Computed values

tetragonal CoFe2O2F4 (P42/mnm), transition: Néel by r²SCAN+U fit to orders, Monte Carlo -> Néel temperature from energy mapping 229 K
tetragonal SrVHO2 (P4/mmm), transition: Néel by r²SCAN fit to orders, Monte Carlo -> Néel temperature from energy mapping 427 K; vs experiment: Néel temperature 378 K
cubic TlNiCl3 (Pm-3m), transition: Néel by r²SCAN+U+rVV10 fit to orders, Monte Carlo -> Néel temperature from energy mapping 362 K; vs experiment: TlNiCl3 (P63/mmc): Néel temperature 13 K (magnetic susceptibility)
trigonal Fe2ScF9 (P-3m1) by r²SCAN+U fit to orders, Monte Carlo -> Néel temperature from energy mapping 160 K
Cs2MnO2 (I4/mmm), transition: Néel by r²SCAN+rVV10 fit to orders, Monte Carlo -> Néel temperature from energy mapping 114 K
RbKFe2F6 (I422), transition: Néel by r²SCAN+U fit to orders, Monte Carlo -> Néel temperature from energy mapping 94 K